At the r2SCAN level, orthorhombic PdPtS2 [Pmmm] (T/K = 600) shows a lattice thermal conductivity within one 100 nm grain (a) of 12 W/(m K), a lattice thermal conductivity within one 100 nm grain (b) of 17 W/(m K) and a lattice thermal conductivity within one 100 nm grain (c) of 11 W/(m K). According to r2SCAN, rock-salt YAs [Fm-3m] has a plasma energy of 1.7 eV, a root mean square Fermi speed of 0.61 ×10⁶ m/s, a coupling weighted logarithmic mean phonon energy of 20 meV, a coupling weighted root mean square phonon energy of 22 meV, a lambda times mean square phonon energy of 45 meV² and a phonon energy below which half of lambda lies of 22 meV.